With HSE06 with spin-orbit coupling, we obtain for La2GeI2 in P-3m1 a HSE06 VBM valley splitting of 0.000 meV.
Calculations on ZnPaSbO6 in P312, no. 149 with HSE06 with spin-orbit coupling yield a HSE06 VBM valley splitting of 72 meV and an Eg^dir − Eg (HSE06+SOC) of 0.01 eV.